Simulation summary

Crystal & Symmetry & Theory & Result \\
\hline
monoclinic CdCs$_{2}$GeS$_{2}$O$_{2}$ & C2 & DFT-HSE06 & unit-cell volume (Z = 2) 419.2 Å³ \\
brookite TiO2 & Pbca & DFT-HSE06 & unit-cell volume (24 atoms) 254.6 Å³ \\